compound  symmetry  theory  result
Hf4AlN3  P6_3/mmc  PBEsol  conventional cell volume 213.4 Å³; number of atoms in the cell 16
10H-ZnS  P6_3mc  Stillinger-Weber (force field)  conventional cell volume (20 atoms) 395.0 Å³; volume per atom 19.75 Å³
LaCuOTe  P4/nmm  PBEsol  conventional cell volume (Z = 2) 156.9 Å³
TaNbN2  P31m  PBEsol  conventional cell volume 134.8 Å³; number of formula units Z 3
Ga2AlAsP2  C2  PBEsol  conventional cell volume 200.9 Å³; number of atoms in the cell 12
PbGe3  C2/m  r²SCAN  conventional cell volume 434.6 Å³; number of atoms in the cell 16
Cs2FeCdC6N6  Fm-3m  PET-MAD-S 1.6 (machine-learned potential)  conventional cell volume 1232 Å³; number of formula units Z 4
Ta3CuC2S2  R-3m  r²SCAN  conventional cell volume (hexagonal axes, 24 atoms) 313.2 Å³; volume per atom 13.05 Å³